Task: estimate the PBE+D4 result for GaB2N2Sb in Cm.
Answer: conventional cell volume 171.9 Å³ and number of formula units Z 2

Q: What does DFT (r2SCAN) give for Fe<sub>7</sub>Ge in Fm-3m, cubic?
A: The unit cell volume (Z = 4) is 389.8 Å³.

Q: What does r2SCAN+rVV10 give for Zn3SiAs4 in Pmna?
A: The volume of the unit cell is 685.4 Å³ and the number of atoms in the cell is 32.

Q: What does DFT (PBEsol) give for La<sub>2</sub>ThPb in P4/mmm, tetragonal?
A: The cell volume V (Z = 1) is 121.1 Å³.

Task: estimate the DFT (r2SCAN) result for ScAgSn in P-62m, hexagonal.
Answer: cell volume 191.8 Å³ and number of atoms in the cell 9

Q: What does DFT (r2SCAN) give for ζ-V<sub>2</sub>O<sub>5</sub>?
A: The unit cell volume is 524.2 Å³ and the number of formula units Z is 6.

Q: What does DFT (PBEsol) give for Ca<sub>4</sub>NiAu<sub>3</sub> in Pmm2, orthorhombic?
A: The unit cell volume (Z = 1) is 190.0 Å³.

Task: estimate the r2SCAN+rVV10 result for Tl<sub>2</sub>SnTeS<sub>2</sub> in Pnma, orthorhombic.
Answer: unit cell volume (24 atoms) 728.2 Å³

Task: estimate the DFT (r2SCAN) result for Hg<sub>2</sub>Ge<sub>2</sub>AsP<sub>3</sub> in C2, monoclinic.
Answer: unit cell volume 369.6 Å³ and number of formula units Z 2

Task: estimate the SevenNet-0 (machine-learned potential) result for MgO in Fm-3m.
Answer: volume of the unit cell 77.02 Å³ and number of atoms in the cell 8

Task: estimate the DFT (r2SCAN) result for MgAu<sub>2</sub>Zn<sub>2</sub> in I4/mmm, tetragonal.
Answer: cell volume V 174.2 Å³ and number of formula units Z 2

Task: estimate the r2SCAN+U result for MgZn<sub>2</sub>V<sub>3</sub>O<sub>8</sub> in C2/m, monoclinic.
Answer: conventional cell volume 293.4 Å³ and number of formula units Z 2

Task: estimate the HSEsol result for sulvanite-type Cu<sub>3</sub>TaSe<sub>4</sub>.
Answer: unit cell volume (Z = 1) 180.2 Å³

Task: estimate the DFT (r2SCAN) result for Au<sub>2</sub>NiSn in P4/mmm, tetragonal.
Answer: cell volume V 66.95 Å³ and number of formula units Z 1

Task: estimate the DFT (PBEsol) result for ordered Sn<sub>0.5</sub>Ge<sub>0.5</sub>O<sub>2</sub> in P321, trigonal.
Answer: unit cell volume 244.4 Å³, number of atoms in the cell 12 and volume per atom 20.37 Å³

Q: What does r2SCAN+rVV10 give for Cs6Br7 in P2/m?
A: The unit-cell volume is 1032 Å³ and the number of atoms in the cell is 26.

Q: What does MACE-MPA-0 (machine-learned potential) give for HfZrTiGeO<sub>8</sub> in I-4, tetragonal?
A: The unit cell volume (24 atoms) is 261.6 Å³.

Task: estimate the DFT (r2SCAN) result for CaIr2P2 in P3221.
Answer: cell volume V (15 atoms) 267.4 Å³

Q: What does SevenNet-l3i5 (machine-learned potential) give for WRhPt in I4mm, tetragonal?
A: The unit cell volume is 92.20 Å³, the number of atoms in the cell is 6 and the volume per atom is 15.37 Å³.

Q: What does DFT (r2SCAN) give for Ti<sub>4</sub>Ga<sub>3</sub> in P6/mmm, hexagonal?
A: The cell volume (Z = 1) is 108.9 Å³.

Q: What does DFT (r2SCAN) give for La<sub>3</sub>MoO<sub>6</sub> in P-1, triclinic?
A: The cell volume V (Z = 2) is 338.2 Å³.

Q: What does DFT (r2SCAN) give for TmPtScO5 in P1?
A: The unit cell volume is 379.8 Å³ and the number of atoms in the cell is 32.

Task: estimate the DFT (PBEsol) result for PtPS in P2<sub>1</sub>3, cubic.
Answer: conventional cell volume 194.4 Å³ and number of formula units Z 4

Q: What does DFT (r2SCAN) give for Th<sub>2</sub>RhAu in Amm2, orthorhombic?
A: The cell volume V is 199.8 Å³ and the number of atoms in the cell is 8.

Task: estimate the BEEF-vdW result for TaVMo<sub>2</sub> in C2/m, monoclinic.
Answer: unit-cell volume 127.0 Å³, number of atoms in the cell 8 and volume per atom 15.88 Å³

Q: What does DFT (r2SCAN) give for Co<sub>7</sub>AlO<sub>12</sub> in R-3, rhombohedral?
A: The unit cell volume (hexagonal axes, 120 atoms) is 1013 Å³.

Q: What does DFT (PBE) give for TaNb2C3 in Immm?
A: The cell volume V (Z = 2) is 135.2 Å³.

Q: What does DFT (PBE) give for SnHfSe<sub>4</sub> in Cmmm, orthorhombic?
A: The volume of the conventional unit cell (12 atoms) is 329.9 Å³ and the volume per atom is 27.49 Å³.

Q: What does r2SCAN+D4 give for Ta<sub>4</sub>C<sub>3</sub>Se<sub>2</sub> in P-3m1, trigonal?
A: The cell volume is 130.3 Å³ and the number of atoms in the cell is 9.

Task: estimate the r2SCAN+D3(BJ) result for InTe in R3m, rhombohedral.
Answer: unit-cell volume (hexagonal axes) 431.6 Å³ and number of formula units Z 6

Task: estimate the DFT (r2SCAN) result for MgTe in Fm-3m, cubic.
Answer: conventional cell volume (8 atoms) 210.0 Å³

Q: What does DFT (PBEsol) give for GeSnO3 in Amm2?
A: The unit-cell volume is 132.5 Å³, the number of atoms in the cell is 10 and the volume per atom is 13.25 Å³.